Calculated properties

| Compound | Symmetry | Method | m$_{h}$* (∥ layers) [m0] | Hole density-of-states effective mass [m0] | Effective DOS N$_{v}$ (T = 300 K) [cm^-3] | Energy separation to the next valence band of the same spin [eV] | Separation of the valence-band edges of the two spin channels [eV] |
|---|---|---|---|---|---|---|---|
| monoclinic Hg$_{3}$VO$_{2}$F$_{6}$ | C2/m, No. 12 | r2SCAN+U+rVV10 | 9.0 | 8.2 | 5.9e+20 | 0.98 | 1.06 |